Computed values

As6S5 (space group P1) by r²SCAN+rVV10 → volume of the conventional unit cell 848.8 Å³, number of formula units Z 3
AgBiF4 (space group Pmn21) by LAK → conventional cell volume (12 atoms) 176.1 Å³
CoV7 (space group Im-3m) by DFT (r2SCAN) → cell volume V 204.6 Å³, number of atoms in the cell 16
Se6Sn2Te (space group C2/m) by r²SCAN+D3(BJ) → volume of the conventional unit cell (Z = 2) 484.4 Å³
Ca2O3Y (space group C2/m) by hybrid DFT (HSE06) → unit cell volume 164.3 Å³, number of formula units Z 2
CsCl-type YZn by DFT (PBEsol) → volume of the unit cell 43.27 Å³, number of atoms in the cell 2, volume per atom 21.63 Å³
rock-salt CaS (space group Fm-3m) by PET-OMAD-S (machine-learned potential) → volume of the unit cell 178.7 Å³, number of atoms in the cell 8
iridium oxide (space group P-3m1) by vdW-DF3-opt2 → volume of the unit cell 35.28 Å³, number of atoms in the cell 3
Li2O9Te2V (space group P-1) by r²SCAN+U → conventional cell volume (28 atoms) 335.7 Å³
antifluorite dirhodium phosphide by DFT (PBE) → conventional cell volume (12 atoms) 170.4 Å³
Cs3KSe2 (space group P-4m2) by DFT (PBEsol) → unit cell volume 271.8 Å³, number of atoms in the cell 6, volume per atom 45.30 Å³
GeSe3Sn2Te (space group Cm) by DFT (PBEsol) → volume of the unit cell (14 atoms) 367.0 Å³
Ba2CsPd2Si15 (space group F-43m) by DFT (r2SCAN) → unit cell volume 3424 Å³, number of atoms in the cell 160
CdF6LiRb2 (space group Fm-3m) by PET-MAD-S 1.6 (machine-learned potential) → cell volume V (Z = 4) 592.1 Å³
indium arsenide (space group P4/nmm) by PBE+D3(BJ) → unit-cell volume 93.47 Å³, number of atoms in the cell 4, volume per atom 23.37 Å³
scandium niobate (space group C2/m) by DFT (r2SCAN) → cell volume 328.8 Å³, number of atoms in the cell 24
zinc selenide (space group Cmc2_1) by Stillinger-Weber (force field) → conventional cell volume 182.2 Å³, number of formula units Z 4
B2 cadmium oxide by hybrid DFT (HSE06) → unit cell volume 24.06 Å³, number of atoms in the cell 2
Na2Mg3Pb2 (space group R-3m) by DFT (r2SCAN) → unit cell volume (hexagonal axes) 561.8 Å³, number of formula units Z 3
CoMgMnPt (space group P-42m) by MACE-MPA-0 (machine-learned potential) → cell volume V (Z = 4) 224.7 Å³
Ni3Ti (space group P6_3/mmc) by DFT (r2SCAN) → unit cell volume (8 atoms) 91.34 Å³, volume per atom 11.42 Å³
Fe4BP (space group I422) by DFT (r2SCAN) → cell volume 122.2 Å³, number of formula units Z 2
Au2NbV (space group P4/mmm) by r²SCAN+SOC → volume of the conventional unit cell (4 atoms) 64.82 Å³
Al2N5Sc3 (space group C2/m) by PET-OMAD-S (machine-learned potential) → unit cell volume (20 atoms) 202.2 Å³, volume per atom 10.11 Å³
CaMgP4Si2 (space group I-4) by r²SCAN+rVV10 → cell volume 334.9 Å³, number of atoms in the cell 16
CsZr3Bi3Te (space group R-3m) by DFT (r2SCAN) → cell volume V (hexagonal axes) 1565 Å³, number of atoms in the cell 48, volume per atom 32.60 Å³
Tm2SiO5 (space group P21/c) by B3LYP → volume of the conventional unit cell (32 atoms) 403.8 Å³, volume per atom 12.62 Å³
Al5Ga3N8 (space group Cm) by DFT (PBEsol) → unit-cell volume (32 atoms) 345.6 Å³
Rb2CaZn2O4 (space group C2/m) by DFT (r2SCAN) → volume of the conventional unit cell 292.1 Å³, number of atoms in the cell 18
K2PdC2 (space group P-3m1) by DFT (PBE) → cell volume V (Z = 1) 122.0 Å³
Fe4Co3Ni (space group P4/mmm) by MEAM (force field) → volume of the conventional unit cell 93.02 Å³, number of atoms in the cell 8
Hg2MgTe4Zn (space group R3m) by DFT (PBEsol) → unit-cell volume (hexagonal axes) 781.3 Å³, number of atoms in the cell 24